Calculated properties

Ca₂YPt₄Ge₃ (space group P4̄m2) was studied in r²SCAN, where its hyperbolic window width equals 0.00 eV and its ⟨ε2^inter⟩ (800–2500 nm) equals 35.

Ti₂Pd₄Au₃ (space group C2/m) was studied in r²SCAN, where its Vzz at the Ti nucleus equals 1.22 ×10²¹ V/m², its asymmetry parameter of the electric field gradient at Ti equals 0.19, its magnitude of e²qQ/h at the Ti site equals 7.27 MHz and its highest-frequency Ti NQR line equals 1.55 MHz.

Within PET-MAD-S 1.6 (machine-learned potential), HfTiRuZn (space group I4/mmm) is found to have a lowest q = 0 optical phonon frequency ν_opt (minus sign if imaginary) of 99.58 cm⁻¹.

Within r²SCAN, InSn₃ (space group P6̄m2) is found to have an In 5s electron count per atom (filled states) of 1.4, an occupied In 5s band center relative to the Fermi level of -4.43 eV, an In 5p electron count per atom (filled states) of 1.7, an occupied In 5p band center relative to the Fermi level of -3.86 eV, a Sn 5s electron count per atom (filled states) of 1.7 and an occupied Sn 5s band center relative to the Fermi level of -6.45 eV.

a (101)-oriented CF-type monocalcium aluminate surface (O (out of AlO) termination above half a layer of O, Al (out of AlO) and Ca) was studied in r²SCAN, where its out-of-plane displacement of outer oxygen atoms (positive away from the slab centre) equals -0.21 angstrom.

SnPtSe₄ (space group Imma) was studied in PET-MAD-S 1.6 (machine-learned potential), where its formation energy from the elements equals -0.43 eV per atom.

Within r²SCAN+rVV10, Tl5TaSe6 (space group C2/m) is found to have an unscreened Drude plasma frequency ħω_p of 2.03 eV, a smallest principal Drude plasma energy ħω_p of 1.68 eV, a lowest-energy plasmon of 12.48 eV, a solar absorptance at zero transmittance of 60 %, a daylight transmittance of a 10 nm film of 38 % and a hyperbolic window width of 0.28 eV.

Within r²SCAN, γ-manganese tetraphosphide (remark: signs depend on the cell's orientation) is found to have a purely electronic Pockels coefficient r33 of -1.21 pm/V, a purely electronic Pockels coefficient r31 of -0.74 pm/V, a purely electronic Pockels coefficient r53 of -0.77 pm/V, a purely electronic Pockels coefficient r11 of -0.53 pm/V, a purely electronic Pockels coefficient r23 of -0.26 pm/V and a purely electronic Pockels coefficient r42 of -0.24 pm/V.

Within AM05, ordered MgSe₀.₈Te₀.₂ (space group R3m) is found to have a reciprocal of the direction-averaged inverse hole effective mass of 0.502 m_e.

ScPt₂Zn (space group I4/mmm) was studied in r²SCAN, where its resistivity ρ at 300 K equals 7.7 micro-ohm cm.

A complex of substitutional Ga on the Ge site and an O monovacancy in argutite (germanium dioxide) was studied in r²SCAN, where its ΔE relative to the closest pair (lowest found, q = +1, d = 3.35 Å) equals 0.51 eV, its ΔE relative to the closest pair (lowest found, q = +1, d = 3.45 Å) equals 0.36 eV, its ΔE relative to the closest pair (lowest found, q = +1, d = 3.93 Å) equals 0.53 eV, its ΔE relative to the closest pair (lowest found, q = +1, d = 4.33 Å) equals 0.28 eV and its ΔE relative to the closest pair (lowest found, q = +1, d = 4.41 Å) equals 0.48 eV.

AsSeS (space group P2₁) was studied in HSE06 + spin-orbit coupling, where its ratio of electrical conductivity to relaxation time along the highest-conductivity axis at 900 K without doping equals 0.00013 ×10¹⁸ per Ω m s, its relaxation-time-normalized conductivity at 900 K (undoped, second-highest principal value) equals 5.2e-05 ×10¹⁸ per Ω m s and its σ3/τ (undoped, 900 K) equals 3.8e-05 ×10¹⁸ per Ω m s.

Na₄Lu(CO₃)₃F (space group Cc) was studied in r²SCAN, where its Lu 5d electron count per atom (filled states) equals 1.1, its DOS-weighted average of E − E_VBM over occupied Lu 5d states equals -4.13 eV, its Lu 4f electron count per atom (filled states) equals 14, its DOS-weighted average of E − E_VBM over occupied Lu 4f states equals -2.35 eV, its C 2p electron count per atom (filled states) equals 1.4 and its DOS-weighted average of E − E_VBM over occupied C 2p states equals -6.10 eV.

CdCoAl4O8 (space group F-43m) was studied in PBEsol, where its largest on-site spin moment equals 2.445 μ_B.

Within r²SCAN, Sc2NiIr (space group P4/mmm) is found to have a density of states at the Fermi energy of 0.45 per eV per atom.

Within r²SCAN+rVV10, P-6m2 WC(10-10) on Cmcm YGe3(010) is found to have a shortest interatomic distance across the interface of 1.96 angstrom and a contact potential Vc of 0.612 eV.

Within r²SCAN, CaIrSb2 (space group P4/nmm) is found to have an unscreened Drude plasma frequency ħω_p of 4.74 eV, a smallest principal Drude plasma energy ħω_p of 2.32 eV, a lowest-energy plasmon of 16.01 eV, a quasi-static Q_LSPR (−ε1/ε2) at 633 nm of 0.29, a solar absorptance at zero transmittance of 39 % and a daylight transmittance of a 10 nm film of 30 %.

Within r²SCAN+rVV10, ZnCr₂Te₄ (space group Fd3̄m) is found to have a formation energy from the elements of -0.48 eV per atom.

Within strained cells' levels (r²SCAN, without spin-orbit coupling), Y₃Au₃BiSb₃ (space group R3c) (temperature: 300, bands: hse06, carriers: holes, doping: 19) is found to have a deformation potential constant for holes of 1.4 eV.

Within MACE-MPA-0 (machine-learned potential), Ca₃PbO₅ (space group P4̄3m) is found to have a lowest q = 0 optical phonon frequency ν_opt (minus sign if imaginary) of -103.2 cm⁻¹.

Within r²SCAN, NbAs (space group I41md) is found to have a vibrational Helmholtz free energy at 50 K of 38 meV per atom, a vibrational Helmholtz free energy at 100 K of 36 meV per atom, a vibrational Helmholtz free energy at 200 K of 23 meV per atom, a vibrational Helmholtz free energy at 298 K of -1 meV per atom, a vibrational Helmholtz free energy at 600 K of -116 meV per atom and a vibrational Helmholtz free energy at 1000 K of -327 meV per atom.

Cs2Pd(NO2)2Cl2 (space group P-1) was studied in r²SCAN shifted to the HSE06 gap, where its index of refraction at 49° to the b-axis for a wavelength of 589 nm equals 1.63, its n at 589 nm along the indicatrix axis 13° from the crystallographic c axis equals 1.75 and its RI at 589 nm (vibration direction 45° from a) equals 1.85.

Within r²SCAN, Sc₃P₂S (space group P3̄m1) is found to have a volume of 18.5 Å³ per atom.

InSe3 (space group P1) was studied in r²SCAN and r²SCAN+rVV10 (remark: signs depend on the cell's orientation), where its ionic Pockels coefficient r11 equals 1.46 pm/V, its ionic Pockels coefficient r22 equals -1.69 pm/V, its ionic Pockels coefficient r21 equals -2.32 pm/V, its ionic Pockels coefficient r42 equals 1.48 pm/V, its ionic Pockels coefficient r32 equals -2.42 pm/V and its ionic Pockels coefficient r23 equals 0.71 pm/V.

Within r²SCAN + spin-orbit coupling, Mn₂Ni₉Te (space group P4/mmm) is found to have a magnetization due to electron spin of 1.04 T.

SrAu₆Si₂ (space group P4/mmm) was studied in r²SCAN, where its C_abs/V of a small sphere in water (400–700 nm) equals 18 μm²/μm³ and its C_abs/V of a small sphere in water (700–1350 nm) equals 5.1 μm²/μm³.

Ba₂SrCr₂O₈ (space group P1) was studied in r²SCAN+U, where its Nv at 300 K equals 3.1e+20 cm⁻³, its spacing between the uppermost valence band and the next one of like spin equals 0.07 eV and its energy offset to the valence-band maximum of the other spin channel equals 2.38 eV.

Within HSE06, magnesium selenate (space group I4̄) is found to have a calculated electronic band gap of 6.29 eV.

CuGa₂AsTe₂ (space group I4̄m2) was studied in r²SCAN+rVV10, where its specific heat c at T = 300 K equals 0.269 kJ/(kg K).

Within r²SCAN+rVV10, KLiCeS₃ (space group P2₁/m) is found to have a volume of 25.5 Å³ per atom.

Within r²SCAN, BaCu₂Ga (space group R3̄m) is found to have an imaginary part of the interband dielectric function at 3 eV of 4.1 and an imaginary part of the interband dielectric function at 5 eV of 3.6.

La₈GeAs₃Te₄ (space group R3̄m) was studied in r²SCAN+rVV10, where its Vzz at the Ge nucleus equals 0.99 ×10²¹ V/m², its asymmetry parameter of the electric field gradient at Ge equals 0.00, its magnitude of e²qQ/h at the Ge site equals 4.70 MHz, its highest-frequency Ge NQR line equals 0.784 MHz, its Vzz at the As nucleus equals 1.09 ×10²¹ V/m² and its asymmetry parameter of the electric field gradient at As equals 0.72.